DFT results

[r2SCAN meta-GGA] intermetallic HfRhIrAl (F4̄3m): unscreened free-electron (Drude) plasma energy = 4.51 eV, lowest plasmon frequency = 19.15 eV, fraction of incident sunlight absorbed by an opaque specimen = 51 %, VLT (10 nm film) = 31 %, absorptive part ε2 of the interband dielectric function averaged from 800 to 2500 nm = 19
[r2SCAN meta-GGA] ScHf4Zn5 (P4/mmm): unscreened free-electron (Drude) plasma energy = 2.77 eV, unscreened plasma energy (minimum over polarisation directions) = 2.25 eV, lowest plasmon frequency = 14.86 eV, fraction of incident sunlight absorbed by an opaque specimen = 45 %, VLT (10 nm film) = 19 %, hyperbolic window width = 0.00 eV
[r2SCAN meta-GGA] intermetallic Ti₃TaNb₄ (Immm): unscreened free-electron (Drude) plasma energy = 5.27 eV, unscreened plasma energy (minimum over polarisation directions) = 4.24 eV, lowest plasmon frequency = 10.49 eV, localized surface plasmon resonance quality factor −ε1/ε2 at 633 nm = 0.31, fraction of incident sunlight absorbed by an opaque specimen = 33 %, VLT (10 nm film) = 28 %
[r2SCAN meta-GGA] scandium cobalt nickel boride (ScCo₂NiB) (P4/mmm): unscreened free-electron (Drude) plasma energy = 1.89 eV, unscreened plasma energy (minimum over polarisation directions) = 1.84 eV, lowest plasmon frequency = 16.20 eV, fraction of incident sunlight absorbed by an opaque specimen = 47 %, VLT (10 nm film) = 22 %, hyperbolic window width = 0.00 eV
[r2SCAN meta-GGA] Sr3PtIn3Ge2 (P-62m): unscreened free-electron (Drude) plasma energy = 2.82 eV, unscreened plasma energy (minimum over polarisation directions) = 2.45 eV, lowest plasmon frequency = 12.27 eV, localized surface plasmon resonance quality factor −ε1/ε2 at 633 nm = 0.06, fraction of incident sunlight absorbed by an opaque specimen = 46 %, VLT (10 nm film) = 22 %
[r2SCAN meta-GGA] Mg2Pd5As (Pbam): unscreened free-electron (Drude) plasma energy = 3.51 eV, unscreened plasma energy (minimum over polarisation directions) = 3.03 eV, localized surface plasmon resonance quality factor −ε1/ε2 at 633 nm = 0.26, fraction of incident sunlight absorbed by an opaque specimen = 38 %, VLT (10 nm film) = 22 %, hyperbolic window width = 0.00 eV
[r2SCAN meta-GGA] intermetallic Y₃Sc (P6̄m2): unscreened free-electron (Drude) plasma energy = 2.64 eV, unscreened plasma energy (minimum over polarisation directions) = 2.58 eV, lowest plasmon frequency = 12.00 eV, fraction of incident sunlight absorbed by an opaque specimen = 45 %, VLT (10 nm film) = 26 %, hyperbolic window width = 0.00 eV
[r2SCAN meta-GGA] intermetallic Sr₂Zn₁₅Al₂ (R3̄m): unscreened free-electron (Drude) plasma energy = 4.27 eV, unscreened plasma energy (minimum over polarisation directions) = 4.17 eV, lowest plasmon frequency = 12.13 eV, localized surface plasmon resonance quality factor −ε1/ε2 at 633 nm = 0.26, fraction of incident sunlight absorbed by an opaque specimen = 28 %, VLT (10 nm film) = 10 %
[r2SCAN meta-GGA] barium palladium arsenide (BaPd₂As₂) (P2₁/m): unscreened free-electron (Drude) plasma energy = 4.05 eV, unscreened plasma energy (minimum over polarisation directions) = 1.52 eV, lowest plasmon frequency = 12.59 eV, localized surface plasmon resonance quality factor −ε1/ε2 at 633 nm = 0.63, fraction of incident sunlight absorbed by an opaque specimen = 42 %, VLT (10 nm film) = 55 %
[r2SCAN meta-GGA] intermetallic VCr₄Al (F4̄3m): unscreened free-electron (Drude) plasma energy = 4.06 eV, lowest plasmon frequency = 20.71 eV, localized surface plasmon resonance quality factor −ε1/ε2 at 633 nm = 0.03, fraction of incident sunlight absorbed by an opaque specimen = 34 %, VLT (10 nm film) = 9 %, absorptive part ε2 of the interband dielectric function averaged from 800 to 2500 nm = 53
[r2SCAN meta-GGA] intermetallic Y₂Ag₃In (Fmmm): unscreened free-electron (Drude) plasma energy = 3.95 eV, unscreened plasma energy (minimum over polarisation directions) = 3.63 eV, lowest plasmon frequency = 11.41 eV, localized surface plasmon resonance quality factor −ε1/ε2 at 633 nm = 0.63, fraction of incident sunlight absorbed by an opaque specimen = 37 %, VLT (10 nm film) = 41 %
[r2SCAN meta-GGA] thorium ruthenium boride (ThRu₂B₂) (Fddd): unscreened free-electron (Drude) plasma energy = 3.41 eV, unscreened plasma energy (minimum over polarisation directions) = 2.86 eV, lowest plasmon frequency = 16.13 eV, fraction of incident sunlight absorbed by an opaque specimen = 49 %, VLT (10 nm film) = 22 %, hyperbolic window width = 0.00 eV
[r2SCAN meta-GGA] intermetallic Y₂Pt₂Al (Immm): unscreened free-electron (Drude) plasma energy = 4.35 eV, unscreened plasma energy (minimum over polarisation directions) = 2.64 eV, lowest plasmon frequency = 13.30 eV, localized surface plasmon resonance quality factor −ε1/ε2 at 633 nm = 0.34, fraction of incident sunlight absorbed by an opaque specimen = 40 %, VLT (10 nm film) = 37 %
[r2SCAN+rVV10] Y2ScTe (Amm2): unscreened free-electron (Drude) plasma energy = 1.92 eV, unscreened plasma energy (minimum over polarisation directions) = 1.10 eV, lowest plasmon frequency = 2.58 eV, width Δ(ħω) of the transparency band above the plasmon = 0.00 eV, localized surface plasmon resonance quality factor −ε1/ε2 at 633 nm = 0.16, fraction of incident sunlight absorbed by an opaque specimen = 47 %
[r2SCAN meta-GGA] Mg12AgIn3 (P4/mmm): unscreened free-electron (Drude) plasma energy = 6.49 eV, unscreened plasma energy (minimum over polarisation directions) = 5.69 eV, lowest plasmon frequency = 11.16 eV, localized surface plasmon resonance quality factor −ε1/ε2 at 633 nm = 2.1, fraction of incident sunlight absorbed by an opaque specimen = 15 %, VLT (10 nm film) = 22 %
[r2SCAN meta-GGA] Mg2Co3Zn (R-3m): unscreened free-electron (Drude) plasma energy = 5.05 eV, unscreened plasma energy (minimum over polarisation directions) = 4.97 eV, lowest plasmon frequency = 13.45 eV, localized surface plasmon resonance quality factor −ε1/ε2 at 633 nm = 0.36, fraction of incident sunlight absorbed by an opaque specimen = 35 %, VLT (10 nm film) = 29 %
[r2SCAN meta-GGA] intermetallic AcMg₂Ag (Cmcm): unscreened free-electron (Drude) plasma energy = 3.69 eV, unscreened plasma energy (minimum over polarisation directions) = 3.27 eV, lowest plasmon frequency = 10.76 eV, localized surface plasmon resonance quality factor −ε1/ε2 at 633 nm = 0.56, fraction of incident sunlight absorbed by an opaque specimen = 33 %, VLT (10 nm film) = 23 %
[r2SCAN meta-GGA] Ti2AlN (R3m): unscreened free-electron (Drude) plasma energy = 3.88 eV, unscreened plasma energy (minimum over polarisation directions) = 2.93 eV, lowest plasmon frequency = 15.28 eV, fraction of incident sunlight absorbed by an opaque specimen = 48 %, VLT (10 nm film) = 25 %, hyperbolic window width = 0.00 eV
[r2SCAN meta-GGA] intermetallic Sc₆Mg₅Ag (Cmmm): unscreened free-electron (Drude) plasma energy = 3.14 eV, unscreened plasma energy (minimum over polarisation directions) = 2.77 eV, lowest plasmon frequency = 11.69 eV, localized surface plasmon resonance quality factor −ε1/ε2 at 633 nm = 0.24, fraction of incident sunlight absorbed by an opaque specimen = 42 %, VLT (10 nm film) = 30 %
[r2SCAN meta-GGA] intermetallic LaIrSn₂ (Cmcm): unscreened free-electron (Drude) plasma energy = 4.29 eV, unscreened plasma energy (minimum over polarisation directions) = 2.38 eV, lowest plasmon frequency = 13.61 eV, fraction of incident sunlight absorbed by an opaque specimen = 48 %, VLT (10 nm film) = 32 %, hyperbolic window width = 0.00 eV
[r2SCAN meta-GGA] intermetallic SrZn₂Ga₅ (Immm): unscreened free-electron (Drude) plasma energy = 5.07 eV, unscreened plasma energy (minimum over polarisation directions) = 3.63 eV, lowest plasmon frequency = 12.83 eV, localized surface plasmon resonance quality factor −ε1/ε2 at 633 nm = 0.53, fraction of incident sunlight absorbed by an opaque specimen = 27 %, VLT (10 nm film) = 11 %
[r2SCAN meta-GGA] strontium palladium zinc arsenide (Sr₂Pd₃ZnAs₄) (P4̄m2): unscreened free-electron (Drude) plasma energy = 3.75 eV, unscreened plasma energy (minimum over polarisation directions) = 2.32 eV, lowest plasmon frequency = 13.73 eV, localized surface plasmon resonance quality factor −ε1/ε2 at 633 nm = 0.38, fraction of incident sunlight absorbed by an opaque specimen = 45 %, VLT (10 nm film) = 54 %
[r2SCAN meta-GGA] intermetallic Zr₅Ga₂Bi (I4/mcm): unscreened free-electron (Drude) plasma energy = 2.52 eV, unscreened plasma energy (minimum over polarisation directions) = 2.24 eV, lowest plasmon frequency = 16.36 eV, fraction of incident sunlight absorbed by an opaque specimen = 49 %, VLT (10 nm film) = 32 %, hyperbolic window width = 0.00 eV
[r2SCAN meta-GGA] intermetallic La₆Zn₅ (Immm): unscreened free-electron (Drude) plasma energy = 2.92 eV, unscreened plasma energy (minimum over polarisation directions) = 2.72 eV, lowest plasmon frequency = 11.68 eV, localized surface plasmon resonance quality factor −ε1/ε2 at 633 nm = 0.33, fraction of incident sunlight absorbed by an opaque specimen = 38 %, VLT (10 nm film) = 24 %
[r2SCAN meta-GGA] LaCu2Al5 (Immm): unscreened free-electron (Drude) plasma energy = 4.25 eV, unscreened plasma energy (minimum over polarisation directions) = 3.87 eV, lowest plasmon frequency = 14.37 eV, fraction of incident sunlight absorbed by an opaque specimen = 37 %, VLT (10 nm film) = 13 %, hyperbolic window width = 0.00 eV
[r2SCAN meta-GGA] intermetallic Sc₄IrIn₃ (P4/mmm): unscreened free-electron (Drude) plasma energy = 3.37 eV, unscreened plasma energy (minimum over polarisation directions) = 2.66 eV, lowest plasmon frequency = 12.67 eV, fraction of incident sunlight absorbed by an opaque specimen = 47 %, VLT (10 nm film) = 26 %, hyperbolic window width = 0.00 eV
[r2SCAN meta-GGA] titanium vanadium boride (Ti₂VB₆) (P6/mmm): unscreened free-electron (Drude) plasma energy = 5.36 eV, unscreened plasma energy (minimum over polarisation directions) = 5.31 eV, lowest plasmon frequency = 23.70 eV, localized surface plasmon resonance quality factor −ε1/ε2 at 633 nm = 0.02, fraction of incident sunlight absorbed by an opaque specimen = 42 %, VLT (10 nm film) = 21 %
[r2SCAN meta-GGA] tetragonal Mo₂N: unscreened free-electron (Drude) plasma energy = 5.26 eV, unscreened plasma energy (minimum over polarisation directions) = 4.99 eV, lowest plasmon frequency = 13.55 eV, fraction of incident sunlight absorbed by an opaque specimen = 38 %, VLT (10 nm film) = 14 %, hyperbolic window width = 0.00 eV
[r2SCAN meta-GGA] intermetallic Ir₂TaAl (P4/mmm): unscreened free-electron (Drude) plasma energy = 6.79 eV, unscreened plasma energy (minimum over polarisation directions) = 6.74 eV, fraction of incident sunlight absorbed by an opaque specimen = 44 %, VLT (10 nm film) = 24 %, hyperbolic window width = 0.00 eV, absorptive part ε2 of the interband dielectric function averaged from 800 to 2500 nm = 5.2
[r2SCAN+rVV10] HI₂ (C2/m): unscreened free-electron (Drude) plasma energy = 2.06 eV, unscreened plasma energy (minimum over polarisation directions) = 0.11 eV, lowest plasmon frequency = 2.26 eV, width Δ(ħω) of the transparency band above the plasmon = 0.00 eV, fraction of incident sunlight absorbed by an opaque specimen = 72 %, VLT (10 nm film) = 90 %
[r2SCAN meta-GGA] intermetallic MgNi₂Ga₂ (P3̄m1): unscreened free-electron (Drude) plasma energy = 5.98 eV, unscreened plasma energy (minimum over polarisation directions) = 5.84 eV, lowest plasmon frequency = 14.40 eV, localized surface plasmon resonance quality factor −ε1/ε2 at 633 nm = 0.25, fraction of incident sunlight absorbed by an opaque specimen = 42 %, VLT (10 nm film) = 46 %
[r2SCAN meta-GGA] rhodium indium antimonide (Rh₄InSb₃) (Pm): unscreened free-electron (Drude) plasma energy = 3.38 eV, unscreened plasma energy (minimum over polarisation directions) = 2.42 eV, lowest plasmon frequency = 17.15 eV, fraction of incident sunlight absorbed by an opaque specimen = 48 %, VLT (10 nm film) = 26 %, hyperbolic window width = 0.00 eV